Compound & Method & Remark & Clamped-ion relative permittivity & ε$_{static}$ \\
\hline
amorphous Al$_{0.63}$Zr$_{0.37}$O$_x$ & r2SCAN+rVV10 & a learned potential made the glass & 3.61 & 14.0 \\
amorphous hafnium zirconium titanium oxide (Zr/(Hf+Zr+Ti) = 0.39, Ti/(Hf+Zr+Ti) = 0.05) & r2SCAN+rVV10 & a learned potential made the glass & 4.58 & 22.1 \\
amorphous Zr$_{0.44}$La$_{0.22}$Si$_{0.2}$Hf$_{0.14}$O$_x$ & r2SCAN+rVV10 & a learned potential made the glass & 4.03 & 18.8 \\
amorphous Al-Si-Ba-O-N (cation ratio Al:Si:Ba = 58:35:7, N/(N+O) = 0.4) & r2SCAN+rVV10 & a learned potential made the glass & 3.28 & 9.05 \\
amorphous Ge–As–Se (14 at.% Ge, 20 at.% As and 66 at.% Se) & r2SCAN+rVV10 & a learned potential made the glass & 6.97 & 9.88 \\
amorphous zinc gallium indium oxide (Zn$_{0.67}$Ga$_{0.26}$In$_{0.07}$O$_{1.165}$) & r2SCAN+rVV10 & a learned potential made the glass & 4.00 & 13.0 \\
amorphous Ge–As–Te–Se (18 at.% Ge, 39 at.% As, 28 at.% Te and 15 at.% Se) & r2SCAN+rVV10 & a learned potential made the glass & 12.9 & 18.2 \\
amorphous Ge21S65Te14 & r2SCAN+rVV10 & a learned potential made the glass & 5.55 & 8.27 \\
amorphous Ge–Se–S (22 at.% Ge, 13 at.% Se and 65 at.% S) & r2SCAN+rVV10 & a learned potential made the glass & 4.68 & 5.86 \\
amorphous Al-Ca-B-O-N (cation ratio Al:Ca:B = 50:34:16, N/(N+O) = 0.38) & r2SCAN+rVV10 & a learned potential made the glass & 3.33 & 10.6 \\
amorphous Zn$_{0.54}$Ge$_{0.3}$W$_{0.16}$O$_x$ & r2SCAN+rVV10 & a learned potential made the glass & 3.61 & 11.8 \\
amorphous Ge–Se (48 at.% Ge and 52 at.% Se) & r2SCAN+rVV10 & a learned potential made the glass & 11.0 & 21.5 \\